DFT results

Ba2V2Te2O11 (P21/m) by revPBE+D3 -> volume of the conventional unit cell 556.6 Å³, number of atoms in the cell 34
ordered Ba0.5Ca0.5Te (P4/mmm, tetragonal) by PET-OMAD-S (machine-learned potential) -> volume of the conventional unit cell 148.8 Å³, number of atoms in the cell 4
Cu2Si (P-62m, hexagonal) by vdW-DF-cx -> volume of the conventional unit cell (Z = 3) 108.9 Å³
rubidium fluorosulfite (P21/m, monoclinic) by DFT-PBEsol -> volume of the conventional unit cell 191.0 Å³, number of formula units Z 2
TiB (I41/amd) by HISS -> volume of the conventional unit cell (16 atoms) 164.9 Å³, volume per atom 10.31 Å³
Bi8Se3 (R-3m, rhombohedral) by rev-vdW-DF2 -> volume of the conventional unit cell (hexagonal axes) 1072 Å³, number of formula units Z 3
Nb3Al5 (Pmmm, orthorhombic) by DFT-PBEsol -> volume of the conventional unit cell (Z = 1) 128.2 Å³, volume per atom 16.03 Å³
Sc2BC2 (I4/mmm) by r2SCAN+rVV10 -> volume of the conventional unit cell 117.7 Å³, number of atoms in the cell 10
SnTa2O6 (C2/c, monoclinic) by hybrid DFT (HSE06) -> volume of the conventional unit cell (Z = 4) 468.0 Å³, volume per atom 13.00 Å³
MgCdZn4Te6 (P3m1, trigonal) by DFT-PBEsol -> volume of the conventional unit cell 358.3 Å³, number of formula units Z 1
clausthalite (lead selenide) by DFT-PBE -> volume of the conventional unit cell (Z = 4) 239.3 Å³
Ac2NI3 (P-1, triclinic) by vdW-DF-cx -> volume of the conventional unit cell 817.7 Å³, number of formula units Z 4
Mn3Ir4 (R3, rhombohedral) by DFT (r2SCAN) -> volume of the conventional unit cell (hexagonal axes, Z = 3) 293.8 Å³
AuPS2 (Cm, monoclinic) by MACE-MPA-0+D3(BJ) (machine-learned potential) -> volume of the conventional unit cell (Z = 2) 174.9 Å³
Ba2PtCuSb2 (P-6m2, hexagonal) by DFT (r2SCAN) -> volume of the conventional unit cell (Z = 1) 177.9 Å³
Sr2CaI6 (C2/m) by rVV10 -> volume of the conventional unit cell (18 atoms) 781.6 Å³, volume per atom 43.42 Å³